Simulation summary

crystal & symmetry & system & functional & result \\
\hline
Mg3Pd4Al7 & C2/m & - & r²SCAN & width of the energy range where the principal components of Re ε differ in sign 0.00 eV; mean imaginary part of the interband dielectric function from 800 to 2500 nm 58 \\
NpCu4Al8 & I4/mmm, tetragonal & 237Np Mössbauer spectrum & r²SCAN & Np isomer shift relative to NpAl2 13 mm/s \\
BiMgO3 & P2_1/c, monoclinic & - & r²SCAN & modulus of rigidity 64.6 GPa; elastic modulus (E) 168 GPa; Poisson's ratio 0.30; density 7.30 g/cm3; bulk modulus (K) 139 GPa; elastic anisotropy index Aᵁ 0.28 \\
Pb5Ge2Sn3 & Imm2 & - & r²SCAN & density 7.115 g/cm3; average nearest-neighbor distance 2.818 Å; a-axis length 4.623 Å; lattice constant b 4.650 Å; lattice parameter c 33.38 Å; mean bond length between the Pb site and its 4 nearest neighbours 2.907 Å \\